{"formula": "SnSiTe5", "sg": "I-4", "xc": "r2SCAN meta-GGA", "volume of the unit cell (14 atoms) [Å³]": 450.7}
{"formula": "CrRu2ZnHg", "sg": "Pmmn", "xc": "DFT (PBEsol)", "volume of the unit cell [Å³]": 292.3, "number of formula units Z": 4}
{"formula": "Pd", "xc": "DFT (PBEsol)", "volume of the unit cell (4 atoms) [Å³]": 58.10, "volume per atom [Å³]": 14.52}
{"formula": "Y2Ni2Ga", "sg": "Immm", "xc": "PBEsol+U", "volume of the unit cell [Å³]": 178.6, "number of formula units Z": 2}
{"formula": "PdAu2Cl4", "sg": "I4/m", "xc": "r²SCAN+rVV10", "volume of the unit cell (14 atoms) [Å³]": 375.2, "volume per atom [Å³]": 26.80}
{"formula": "InGaAlP3", "sg": "P3m1", "xc": "RPBE", "volume of the unit cell [Å³]": 139.1, "number of atoms in the cell": 6}
{"formula": "C4H9B5La2O15", "sg": "Cc", "xc": "r²SCAN+rVV10", "volume of the unit cell (140 atoms) [Å³]": 1375}
{"formula": "MnRhPtAl", "sg": "I-4m2", "xc": "r2SCAN meta-GGA", "volume of the unit cell [Å³]": 112.4, "number of formula units Z": 2}
{"formula": "Mo4S3SeTe4", "sg": "P3m1", "xc": "rVV10", "volume of the unit cell [Å³]": 271.0, "number of formula units Z": 1}
{"formula": "SrZnMn(PO4)2", "sg": "P-1", "xc": "r²SCAN+U", "volume of the unit cell (Z = 2) [Å³]": 317.5}
{"formula": "Cs3K2AgSb2", "sg": "R-3m", "xc": "r2SCAN meta-GGA", "volume of the unit cell (hexagonal axes, 24 atoms) [Å³]": 1004}
{"formula": "Nb5Pt", "sg": "Cmmm", "xc": "HSE06 hybrid DFT", "volume of the unit cell (12 atoms) [Å³]": 206.5}